Computed values

r2SCAN+U run on Hg2MnUO6 (P2_1/c) (remark: the magnetic order is undecided) finished: largest site-resolved magnetic moment = 4.17 Bohr magnetons, magnetization = 0.44 T, energy by which FM order is favored over the best competing order = 1 meV per magnetic atom
r2SCAN run on K2Ca2CuO2(CO3)2 (Fmmm) finished: largest site-resolved magnetic moment = 0.50 Bohr magnetons, magnetization = 0.00 T, energy by which FM order is favored over the best competing order = -66 meV per magnetic atom
r2SCAN+rVV10 run on K2NbP2 (Ibam) (remark: the magnetic order is undecided) finished: largest site-resolved magnetic moment = 0.56 Bohr magnetons, magnetization = 0.00 T, energy by which FM order is favored over the best competing order = -1 meV per magnetic atom
r2SCAN+rVV10 run on Cs2PdPb4 (I4/mcm) finished: largest site-resolved magnetic moment = 0.02 Bohr magnetons, magnetization = 0.01 T, absolute spin polarisation at the Fermi level = 33 %, energy by which FM order is favored over the best competing order = 4 meV per magnetic atom
r2SCAN run on Os2MnSn (Fm-3m) finished: largest site-resolved magnetic moment = 3.47 Bohr magnetons, magnetization = 0.00 T, absolute spin polarisation at the Fermi level = 0.0 %, energy by which FM order is favored over the best competing order = -61 meV per magnetic atom
r2SCAN+U run on CsRbV2F6 (Fm-3m) finished: largest site-resolved magnetic moment = 2.30 Bohr magnetons, magnetization = 0.00 T, energy by which FM order is favored over the best competing order = -29 meV per magnetic atom
r2SCAN run on EuHfO2(PO4) (Fmm2) (remark: the magnetic order is undecided) finished: largest site-resolved magnetic moment = 5.93 Bohr magnetons, magnetization = 0.65 T, energy by which FM order is favored over the best competing order = 0.0 meV per magnetic atom
r2SCAN+U run on SrPb3Mn4O4(BO3)4 (Pm) finished: largest site-resolved magnetic moment = 3.31 Bohr magnetons, magnetization = 0.55 T, energy by which FM order is favored over the best competing order = 2 meV per magnetic atom
r2SCAN+U run on RbCo2F7 (Amm2) finished: largest site-resolved magnetic moment = 3.08 Bohr magnetons, magnetization = 0.00 T, energy by which FM order is favored over the best competing order = -167 meV per magnetic atom
r2SCAN run on ZnCo4Fe3O8 (R-3m) finished: largest site-resolved magnetic moment = 3.58 Bohr magnetons, magnetization = 0.30 T, absolute spin polarisation at the Fermi level = 35 %
r2SCAN+U run on Al3CrO6 (C2/m) finished: largest site-resolved magnetic moment = 2.47 Bohr magnetons, magnetization = 0.00 T, energy by which FM order is favored over the best competing order = -1 meV per magnetic atom
r2SCAN run on Eu2BeZnSi2 (Pmmn) finished: largest site-resolved magnetic moment = 6.75 Bohr magnetons, magnetization = 1.31 T, absolute spin polarisation at the Fermi level = 92 %, energy by which FM order is favored over the best competing order = 32 meV per magnetic atom
r2SCAN+U run on Fe3VO6 (C2) finished: largest site-resolved magnetic moment = 3.91 Bohr magnetons, magnetization = 0.00 T
r2SCAN+rVV10 run on Rb3CrMn2P3 (C2/m) finished: largest site-resolved magnetic moment = 3.87 Bohr magnetons, magnetization = 0.00 T, absolute spin polarisation at the Fermi level = 0.0 %, energy by which FM order is favored over the best competing order = -343.6 meV per magnetic atom
r2SCAN run on tetragonal spinel lithium manganate finished: largest site-resolved magnetic moment = 2.83 Bohr magnetons, magnetization = 0.00 T, absolute spin polarisation at the Fermi level = 0.0 %, energy by which FM order is favored over the best competing order = -42 meV per magnetic atom
PBE run on Fe2WGe (Fm-3m) finished: largest site-resolved magnetic moment = 1.04 Bohr magnetons, magnetization = 0.43 T, absolute spin polarisation at the Fermi level = 84 %, energy by which FM order is favored over the best competing order = 15 meV per magnetic atom
r2SCAN run on AgPt3O6 (Cmmm) (remark: the magnetic order is undecided) finished: largest site-resolved magnetic moment = 0.23 Bohr magnetons, magnetization = 0.06 T, absolute spin polarisation at the Fermi level = 36 %, energy by which FM order is favored over the best competing order = -1 meV per magnetic atom
r2SCAN run on ZrMnFeIr5 (I4mm) finished: largest site-resolved magnetic moment = 3.38 Bohr magnetons, magnetization = 0.03 T, absolute spin polarisation at the Fermi level = 16 %, energy by which FM order is favored over the best competing order = -142.5 meV per magnetic atom
r2SCAN run on NpCoB4 (P4/mmm) finished: largest site-resolved magnetic moment = 3.17 Bohr magnetons, magnetization = 0.73 T, absolute spin polarisation at the Fermi level = 33 %
r2SCAN run on orthorhombic SmTiO3 (remark: 4f moments left out; the magnetic order is undecided) finished: largest site-resolved magnetic moment = 0.65 Bohr magnetons, magnetization = 0.20 T, energy by which FM order is favored over the best competing order = 8 meV per magnetic atom
r2SCAN+U run on Pb2NiPoO6 (C2/m) finished: largest site-resolved magnetic moment = 1.66 Bohr magnetons, magnetization = 0.00 T, energy by which FM order is favored over the best competing order = -41 meV per magnetic atom
r2SCAN run on Nb5Co9Ga3Ge2 (P-4) finished: largest site-resolved magnetic moment = 1.38 Bohr magnetons, magnetization = 0.41 T, absolute spin polarisation at the Fermi level = 100 %, energy by which FM order is favored over the best competing order = 74 meV per magnetic atom
r2SCAN run on ScTiN (R-3m) (remark: the magnetic order is undecided) finished: largest site-resolved magnetic moment = 0.09 Bohr magnetons, magnetization = 0.05 T, absolute spin polarisation at the Fermi level = 11 %, energy by which FM order is favored over the best competing order = 0.0 meV per magnetic atom
r2SCAN+U run on LiMoF4 (Pbcn) (remark: the magnetic order is undecided) finished: largest site-resolved magnetic moment = 1.71 Bohr magnetons, magnetization = 0.00 T, energy by which FM order is favored over the best competing order = -0.3 meV per magnetic atom